First-principles data

formula & space group & functional & metalens zone efficiency at 365 nm [%] \\
\hline
TaSbO4 & Pna21 & Meep, on r²SCAN with the gap of HSE06 & 86 \\